{"compound": "Sn3CoLa3", "space_group": "No. 12", "method": "r²SCAN", "N(EF) with SOC [per eV per atom]": 0.37}
{"compound": "AgY3Ca3S8", "space_group": "No. 166", "method": "r²SCAN", "band gap Eg neglecting spin-orbit coupling (r2SCAN) [eV]": 0.47}
{"compound": "Sr4AsNTe", "space_group": "Cmcm", "system": "holes", "method": "HSE06 + SOC", "thermopower S with 1e+18 carriers/cm³ at 300 K [uV/K]": 454, "thermopower S with 1e+19 carriers/cm³ at 300 K [uV/K]": 269, "thermopower S with 1e+20 carriers/cm³ at 300 K [uV/K]": 122, "thermopower S with 1e+21 carriers/cm³ at 300 K [uV/K]": 36}
{"compound": "Ir2LaSb2", "space_group": "No. 129", "method": "r²SCAN", "La 5d contribution to N(EF) in states per eV per La atom": 0.81, "La 4f contribution to N(EF) in states per eV per La atom": 0.13, "Ir 5d contribution to N(EF) in states per eV per Ir atom": 0.51, "Sb 5s contribution to N(EF) in states per eV per Sb atom": 0.054, "Sb 5p contribution to N(EF) in states per eV per Sb atom": 0.29}
{"compound": "Pd5CoSi2(111) slab", "space_group": "No. 26", "method": "r²SCAN", "surface energy per unit area [J/m2]": 1.6}
{"compound": "indium gallium zinc oxide (InGaZnO4)", "space_group": "No. 10", "system": "F–Li defect pair (FO–LiZn), an ordered alloy", "method": "HSE06", "binding energy Eb for p-type limit, EF = Ev (positive means attraction) [eV]": 0.10, "binding energy Eb for EF = Ev + Eg/2 (positive means attraction) [eV]": 0.67, "binding energy Eb for n-type limit, EF = Ec (positive means attraction) [eV]": 0.67, "binding energy Eb for neutral defects (positive means attraction) [eV]": 3.05}
{"compound": "Mg2Sr3P4", "space_group": "No. 12", "method": "r²SCAN", "average Bader volume of Sr [Å3]": 19.6, "average Bader volume of Mg [Å3]": 6.6, "average Bader volume of P [Å3]": 37.2}
{"compound": "Au5Hf", "space_group": "No. 65", "method": "r²SCAN", "DOS at the Fermi level [per eV per atom]": 0.41}
{"compound": "Sn6Fe5MnTm", "space_group": "No. 35", "method": "r²SCAN", "volume per atom [A^3/atom]": 18}
{"compound": "BaGe7P12(10-11) slab", "space_group": "No. 148", "system": "outermost layer Ba, subsurface Ge, from the bulk band edges", "method": "HSE06", "surface electron affinity [eV]": 2.1}
{"compound": "lead thiohypodiphosphate (Pb2P2S6)", "space_group": "No. 14", "method": "r²SCAN", "elastic tensor component C11 [GPa]": 46.3, "elastic tensor component C12 [GPa]": 23.1, "elastic tensor component C13 [GPa]": 26.9, "elastic tensor component C22 [GPa]": 45.0, "elastic tensor component C23 [GPa]": 29.7, "elastic tensor component C33 [GPa]": 54.9}
{"compound": "Y4Ru2In5", "space_group": "P2/m", "system": "99Ru Mössbauer spectrum", "method": "r²SCAN", "isomeric shift of ruthenium referred to Ru metal [mm/s]": -0.09, "e²qQ for Ru [mm/s]": 0.55, "Vzz(Ru) [×10²¹ V/m²]": 7.04, "quadrupole asymmetry parameter for ruthenium": 0.83}